{"compound": "Rb₂CuCdF₆", "space_group": "P4/mmm", "method": "r²SCAN", "formation energy relative to the convex hull [meV atom⁻¹]": 25, "cohesive energy E_c [eV per atom]": 3.69, "mass density [g cm⁻³]": 4.99}
{"compound": "NbRhP", "space_group": "Pnma", "system": "(001) surface, ending in Nb over P", "method": "r²SCAN", "surface formation energy [J/m^2]": 2.23}
{"compound": "SrCaMnTiO6", "space_group": "P21", "method": "r²SCAN+U", "abs(C_Q) for Ca [MHz]": 1.45, "highest pure quadrupole resonance frequency of calcium [MHz]": 0.299, "principal component of the electric field gradient at the manganese site [×10²¹ V/m²]": 0.103, "electric field gradient asymmetry η at the manganese nucleus": 0.38, "abs(C_Q) for Mn [MHz]": 0.819, "highest pure quadrupole resonance frequency of manganese [MHz]": 0.239}
{"compound": "Cs₂SiAs₂", "space_group": "Ibam", "system": "(010) facet, top layer Cs, then As", "method": "r²SCAN+rVV10", "theoretical band gap at the surface [eV]": 1.38}
{"compound": "SrMgAuSiGe", "space_group": "C222₁", "method": "AM05", "remark": "doubtful: it includes the strain energy of another functional's geometry", "formation energy referenced to the I4̄m2 phases of SrMgAuSi₂ and SrMgAuGe₂ [meV atom⁻¹]": -0.566}
{"compound": "Ba₂SrCu₃As₃", "space_group": "R32", "system": "+1% axial strain along [112̄0] at fixed cross-section", "method": "r²SCAN", "electronic density of states near the Fermi level (within about 0.4 eV) [states/eV per atom]": 0.212, "strain energy E_s [meV atom⁻¹]": 0.902, "uniaxial stress σ (positive in tension) [GPa]": 1.232}
{"compound": "RbCdPdF6", "space_group": "Imma", "method": "HSE06", "theoretical energy gap [eV]": 3.10}
{"compound": "CuGa2SeS3", "space_group": "P1", "method": "r²SCAN", "magnetization M [Bohr magnetons per atom]": 0.14}
{"compound": "Zr₃SeS₅", "space_group": "R3", "system": "biaxially strained by +1% in the (0001) plane", "method": "PET-OMAD-S+D3(BJ) (machine-learned potential)", "softest optical mode frequency at q = 0 (negative if unstable) [cm^-1]": 78.77}
{"compound": "Rb₂HfO₃", "space_group": "Cmcm", "method": "r²SCAN", "principal component of the electric field gradient at the rubidium site [×10²¹ V/m²]": -3.22, "electric field gradient asymmetry η at the rubidium nucleus": 0.77, "abs(C_Q) for Rb [MHz]": 10.4, "highest pure quadrupole resonance frequency of rubidium [MHz]": 5.69, "principal component of the electric field gradient at the hafnium site [×10²¹ V/m²]": 13.5, "electric field gradient asymmetry η at the hafnium nucleus": 0.95}
{"compound": "MnCo₂NiGa₄", "space_group": "R3̄m", "method": "r²SCAN with spin–orbit coupling", "magnetocrystalline anisotropy K [MJ/m³]": -0.40, "anisotropy energy E_ani [meV per magnetic atom]": -0.083, "net spin magnetization [T]": 0.66}
{"compound": "Ti₂Co", "space_group": "I4/mmm", "method": "PBEsol", "softest optical mode frequency at q = 0 (negative if unstable) [cm^-1]": 189.1}
{"compound": "Na2Al2Si3O10·2H2O", "space_group": "Fdd2", "method": "r²SCAN", "average vibrational frequency of the sodium atoms [cm^-1]": 186, "average vibrational frequency of the aluminum atoms [cm^-1]": 492, "average vibrational frequency of the hydrogen atoms [cm^-1]": 1686, "average vibrational frequency of the silicon atoms [cm^-1]": 602, "average vibrational frequency of the oxygen atoms [cm^-1]": 488}
{"compound": "C₁₂H₃₀I₄N₂", "space_group": "C2/m", "system": "at 6 GPa", "method": "r²SCAN", "theoretical energy gap [eV]": 1.89}
{"compound": "Ta₅W₄Cr", "space_group": "P4/mmm", "method": "r²SCAN", "saturation magnetic polarisation J_s [T]": 0.056, "degree of spin polarisation at the Fermi energy [%]": -20}
{"compound": "P-4m2 InGaAs2(001) [zincblende (100)] on P4/nmm LaOBr(001)", "method": "r²SCAN+rVV10 with HSE06 band edges", "valence band offset ΔE_v (positive if lower in LaOBr) [eV]": 2.87, "conduction band offset ΔE_c (positive if lower in LaOBr) [eV]": -1.60}
{"compound": "Sc₂FeNiGa₄", "space_group": "Amm2", "method": "r²SCAN", "compression modulus [GPa]": 111}
{"compound": "IrPdSi₂", "space_group": "Pmc2₁", "method": "r²SCAN", "compression modulus [GPa]": 194}
{"compound": "BaSr₂AlO₄F", "space_group": "I4/mcm", "system": "-2.4% biaxial (110) strain at constant perpendicular cell length", "method": "HSE06+BSE", "binding energy of the lowest zero-momentum exciton [eV]": 0.705, "n(589 nm) with excitonic effects": 1.915}
{"compound": "LaAu₅", "space_group": "F4̄3m", "method": "HSE06", "theoretical energy gap [eV]": 0.00}
{"compound": "W₂MoVO₈", "space_group": "Cmmm", "method": "PET-OMat-S (machine-learned potential)", "remark": "doubtful: it relaxed to a cell whose proportions differ from the given one's by over 8%", "G_VRH [GPa]": 84.15, "VRH-averaged elastic modulus E [GPa]": 222.4, "VRH Poisson's ratio": 0.322, "longitudinal sound velocity v_l (polycrystalline) [km s⁻¹]": 6.550, "polycrystalline shear wave velocity [km s⁻¹]": 3.359, "Debye temperature from elastic constants [K]": 490.3}
{"compound": "SrInN", "space_group": "P4/nmm", "method": "HSE06", "theoretical band gap in the presence of spin-orbit coupling [eV]": 0.00}
{"compound": "In₀.₈₇₅Ga₀.₁₂₅As₀.₈₁₂₅P₀.₁₈₇₅/InAsP (P content 18.75%) interface grown on In₀.₈₇₅Ga₀.₁₂₅As₀.₈₁₂₅P₀.₁₈₇₅(001)", "method": "HSE06 with spin–orbit coupling", "conduction band offset ΔE_c (positive if lower in In₀.₈₇₅Ga₀.₁₂₅As₀.₈₁₂₅P₀.₁₈₇₅) [eV]": -0.00377, "valence band offset ΔE_v (positive if lower in InAs₀.₈₁₂₅P₀.₁₈₇₅) [eV]": -0.0283, "theoretical E_g(In₀.₈₇₅Ga₀.₁₂₅As₀.₈₁₂₅P₀.₁₈₇₅) [eV]": 0.527, "theoretical E_g(InAs₀.₈₁₂₅P₀.₁₈₇₅) [eV]": 0.495}
{"compound": "orthorhombic ZnGeN2", "space_group": "Pna21", "method": "derived from AMSET without the carriers' screening of phonons (r²SCAN's bands fitted to HSE06's, with spin-orbit coupling), and from the phonons' Boltzmann equation (r²SCAN)", "zT_max (n-type, 300 K, calculated κ_lat)": 0.002}
{"compound": "CsRb₂InCl₄", "space_group": "P2/m", "method": "PET-OMat-S (machine-learned potential)", "compression modulus [GPa]": 14}
{"compound": "RbTl₂MgF₅", "space_group": "Immm", "method": "r²SCAN", "formation energy relative to the convex hull [meV atom⁻¹]": 29, "cohesive energy E_c [eV per atom]": 4.00, "mass density [g cm⁻³]": 6.32, "ΔE_f with SOC [eV per atom]": -2.734}
{"compound": "CaNi2Cu4", "space_group": "I4/mmm", "method": "HSE06", "theoretical energy gap [eV]": 0.00}
{"compound": "DyAsTe", "space_group": "Pnma", "method": "r²SCAN", "principal component of the electric field gradient at the arsenic site [×10²¹ V/m²]": -28.0, "electric field gradient asymmetry η at the arsenic nucleus": 0.35, "abs(C_Q) for As [MHz]": 211, "highest pure quadrupole resonance frequency of arsenic [MHz]": 108, "principal component of the electric field gradient at the tellurium site [×10²¹ V/m²]": 5.70, "electric field gradient asymmetry η at the tellurium nucleus": 0.28}
{"compound": "MgCo2F6", "space_group": "R3", "method": "r²SCAN+U and PBEsol+U", "elastic stiffness constant C15 [GPa]": 2.5}
{"compound": "BaCaMgP₂", "space_group": "Cmc2₁", "method": "r²SCAN", "volume per atom [A^3/atom]": 26.5}
{"compound": "Ag₆AuZn₂", "space_group": "C2/m", "method": "r²SCAN", "elastic stiffness constant C44 [GPa]": 43.6, "elastic stiffness constant C55 [GPa]": 34.0, "elastic stiffness constant C66 [GPa]": 40.2, "elastic stiffness constant C15 [GPa]": -27.7, "elastic stiffness constant C25 [GPa]": 5.0, "elastic stiffness constant C35 [GPa]": 16.8}
{"compound": "KLi4NbO5", "space_group": "P-1", "method": "HSE06", "theoretical E_g^dir [eV]": 5.62, "theoretical band gap in the presence of spin-orbit coupling [eV]": 5.60}